DFT results

[DFT (PBEsol)] ZnCaO2 (Cmmm): cell volume V (Z = 4) = 240.0 Å³